DFT results

crystal	symmetry	system	functional	result
SnPdI4	C2/c	-	r²SCAN+rVV10	formation energy relative to the convex hull 28 meV atom⁻¹; E_coh 2.66 eV atom⁻¹; density 5.64 g/cc; formation energy with SOC -0.354 eV atom⁻¹
In2Zn3Se6	R3	point defect Zn_In, site 3a at 0 0 0.5, in the growth that favours it most	r²SCAN+rVV10 with HSE06 band edges	E_form (EF at midgap) 0.28 eV